Q: What does r²SCAN+rVV10 give for Ca(001) on Sc-ended ScB2(0001) (aluminium diboride structure)?
A: The work of separation is 1.43 J m⁻², the work of adhesion Wad (at most 2γ_metal) is 1.10 J m⁻² and the θc is 0 degrees.

Task: estimate the r²SCAN+rVV10 with HSE06 band edges result for N on S's site in Ba5Se4S (space group Immm).
Answer: no. of unpaired electrons for defect charge +2 1, no. of unpaired electrons for defect charge +1 0.00, no. of unpaired electrons for defect charge 0 1 and no. of unpaired electrons for defect charge -1 0.00

Task: estimate the r2SCAN result for FeAl3 (space group P4/mmm).
Answer: theoretical electronic band gap 0.00 eV

Task: estimate the r²SCAN with HSE06 band edges result for N(O) in beta-dibarium titanate (on the 4e position, fractional coordinates 0.28, 0.01, 0.57) (remark: further charges may be stable).
Answer: no. of unpaired electrons for defect charge +3 0.00, no. of unpaired electrons for defect charge +2 1, no. of unpaired electrons for defect charge +1 0.00, no. of unpaired electrons for defect charge 0 1 and no. of unpaired electrons for defect charge -1 0.00